Formula, Space group, Method, Unit-cell volume (4 atoms) [Å³]
ScH, P42/mmc, r2SCAN meta-GGA, 53.04